DFT results

With HISS, we obtain for hexagonal Au₂SnBi(112̄0) surface in P6̄m2, No. 187 (film 8.9 angstroms in thickness) a calculated band gap of 0.00 eV. Calculations on I-42d MgGeAs2(001) on P3121 BaZnO2(01-12) with r²SCAN+rVV10 yield a work of separation of 1.22 J/m², a shortest distance across of 1.87 Å and an interface dipole of 0.103 eV.